* Ag2AsPS4 in P1: r2SCAN+rVV10 constant-volume heat capacity (Cv, 50 K) 66.4 J/(mol K), constant-volume heat capacity (Cv, 100 K) 114.4 J/(mol K), constant-volume heat capacity (Cv, 200 K) 162.4 J/(mol K), constant-volume heat capacity (Cv, 298 K) 180.0 J/(mol K), constant-volume heat capacity (Cv, 600 K) 194.4 J/(mol K), constant-volume heat capacity (Cv, 1000 K) 197.6 J/(mol K)